crystal	space group	method	result
NASICON-type NaTi₂(PO₄)₃	-	DFT (r2SCAN)	⟨q_Bader⟩(Na) 0.91 e; ⟨q_Bader⟩(Ti) 2.48 e; ⟨q_Bader⟩(P) 3.91 e; ⟨q_Bader⟩(O) -1.47 e
LiPtBi₂ intermetallic	P-3m1	DFT (r2SCAN)	⟨q_Bader⟩(Li) 0.87 e; ⟨q_Bader⟩(Pt) -1.06 e; ⟨q_Bader⟩(Bi) 0.10 e
LaTiO₂N	P2₁	DFT (r2SCAN)	⟨q_Bader⟩(La) 2.08 e; ⟨q_Bader⟩(Ti) 2.19 e; ⟨q_Bader⟩(O) -1.34 e; ⟨q_Bader⟩(N) -1.59 e
NiCu intermetallic	Pmma	DFT (r2SCAN)	⟨q_Bader⟩(Ni) -0.03 e; ⟨q_Bader⟩(Cu) 0.03 e